| compound | space group | functional | isochoric heat capacity (50 K) [J/(mol K)] | isochoric heat capacity (100 K) [J/(mol K)] | isochoric heat capacity (200 K) [J/(mol K)] | isochoric heat capacity (298 K) [J/(mol K)] | isochoric heat capacity (600 K) [J/(mol K)] | isochoric heat capacity (1000 K) [J/(mol K)] |
|---|---|---|---|---|---|---|---|---|
| monoclinic Al₁₄Mg₃O₂₄ | Cm, #8 | r2SCAN | 20 | 135 | 447 | 660 | 902 | 976 |
| rhombohedral SnZnSbAs | R3m, #160 | r2SCAN+rVV10 | 39.6 | 71.2 | 90.8 | 95.6 | 98.8 | 99.2 |
| triclinic BaP₁₅ | P1̄, #2 | r2SCAN+rVV10 | 77 | 166 | 290 | 341 | 382 | 394 |
| monoclinic CdHgTe₂ | Cm, #8 | r2SCAN+rVV10 | 57.6 | 84.0 | 95.2 | 97.6 | 99.2 | 99.6 |
| monoclinic SnCa₅Se₆ | C2/m, #12 | r2SCAN+rVV10 | 103 | 211 | 272 | 287 | 296 | 298 |
| orthorhombic SnBa₂Se₃F₂ | Pnma, #62 | r2SCAN+rVV10 | 75.2 | 138.4 | 179.2 | 189.6 | 196.8 | 198.4 |
| tetragonal LiSiBO₄ | I4̄, #82 | r2SCAN | 5.6 | 25.2 | 67.2 | 98.0 | 144.9 | 162.4 |
| monoclinic Cr₂MnSe₄ | C2/m, #12 | r2SCAN | 46.2 | 109.9 | 152.6 | 164.5 | 172.2 | 173.6 |